First-principles data

- InBiS in C2/m, No. 12: rVV10 unit cell volume (Z = 4) 367.2 Å³
- Mn2CoGa in P4/nmm, No. 129: r2SCAN meta-GGA unit cell volume 103.6 Å³, number of atoms in the cell 8